Computed values

Crystal  Symmetry  Theory  ⟨d$_{NN}$⟩ (As site, 4-fold coordination) [Å]
InAl2P2As  Cm  r²SCAN  2.498